1. Al3CuLa2 (P63/mmc, hexagonal): r²SCAN energy above the hull (EAH) 37 meV/atom, cohesive energy per atom 4.19 eV atom⁻¹, electronic DOS g(EF) 0.51 per eV per atom, unrenormalized Sommerfeld coefficient γ0 7.14 mJ/(mol K²), ρ 5.48 g/cm3